DFT results

Formula	Space group	Theory	Result
In2GaPSb2	I-4m2	r2SCAN	cell volume V 357.2 Å³; number of formula units Z 2; volume per atom 29.77 Å³
Zr5Rh intermetallic	Cmmm	r2SCAN	cell volume V (Z = 2) 255.1 Å³; volume per atom 21.26 Å³